Calculations on monoclinic CsVOBr4 [C2] with mBEEF yield a unit cell volume of 479.2 Å³, a number of atoms in the cell of 14 and a volume per atom of 34.23 Å³.
Calculations on orthorhombic Ag3BiSe4 [Pmm2] with PBEsol yield a unit cell volume of 219.3 Å³ and a number of atoms in the cell of 8.